{"compound": "FePdAl₂", "space_group": "P4/mmm", "system": "zinc-on-aluminum substitution (ZnAl), substituted fraction x = 1/16", "method": "DFT-r2SCAN", "remark": "doubtful: the average over energy may be far from the value at the Fermi level itself, and can even change the other way", "average DOS within approximately ±0.4 eV of the Fermi level [states/eV per atom]": 0.359}
{"compound": "La₃IrAu", "space_group": "Cmcm", "system": "(110) face, film 11.9 angstroms in thickness", "method": "DFT-HSE06", "theoretical band gap [eV]": 0.00}